Calculated properties

[r2SCAN+rVV10] P4/nmm CaHBr (001) on Cmc2₁ Sr₂Nb₂O₇ (010): separation work = 0.371 J m⁻², shortest interfacial contact distance = 3.20 angstrom, interface dipole barrier = 0.275 eV
[r2SCAN+rVV10] HgAl2Te3S (P1): d_NN(Al–S) = 2.26 angstrom, d_NN(Al–Te) = 2.62 angstrom, d_NN(Hg–S) = 2.72 angstrom
[r2SCAN+U] NbMnSr₂O₆ (C2/m): ⟨q_Bader⟩(Sr) = 1.63 e, ⟨q_Bader⟩(Mn) = 1.86 e, ⟨q_Bader⟩(Nb) = 2.83 e, ⟨q_Bader⟩(O) = -1.33 e
[r2SCAN+rVV10 and r2SCAN] CdI2-type hafnium disulphide: centre of the most intense infrared absorption band = 158 1/cm, integrated IR intensity (strongest peak) = 1749 km/mol, IR intensity summed over all modes = 1826 km/mol, highest longitudinal-optic (LO) polar mode frequency = 329 1/cm